Simulation summary

According to rigid-ion Morse (force field), calcium orthostannate (Pbam, no. 55) has a cell volume of 184.3 Å³, a number of formula units Z of 2 and a volume per atom of 13.16 Å³.

According to HSE06, GaScInN3 (Cc) has a cell volume of 328.6 Å³, a number of formula units Z of 4 and a volume per atom of 13.69 Å³.

At the r²SCAN+D3(BJ) level, C12H8N2Te4 (P-1) shows a cell volume (26 atoms) of 335.6 Å³.

At the HSE06 level, Cd2MgS3 (P63mc) shows a cell volume (12 atoms) of 294.7 Å³.

According to PBE0, cesium silver bismuth chloride double perovskite (Fm-3m, no. 225) has a cell volume of 1294 Å³, a number of atoms in the cell of 40 and a volume per atom of 32.36 Å³.

According to r²SCAN, WCu (Pbcm) has a cell volume of 1110 Å³ and a number of formula units Z of 40.

According to r²SCAN+U, Cr3WO8 (Immm, no. 71) has a cell volume of 244.3 Å³ and a number of formula units Z of 2.

At the r²SCAN+D3(BJ) level, AlSe2 (P63/mmc, no. 194) shows a cell volume (Z = 2) of 126.0 Å³ and a volume per atom of 21.00 Å³.

At the r²SCAN level, YZn2MoO6 (Pca21, no. 29) shows a cell volume of 977.6 Å³ and a number of atoms in the cell of 80.

At the r²SCAN+rVV10 level, KFe2Se3 (Cmcm, no. 63) shows a cell volume of 600.0 Å³ and a number of formula units Z of 4.

According to r²SCAN, MgFeInS4 (Imma, no. 74) has a cell volume of 572.0 Å³ and a number of formula units Z of 4.

At the r²SCAN+rVV10 level, CaLaCuTe3 (Cmcm, no. 63) shows a cell volume (24 atoms) of 724.8 Å³.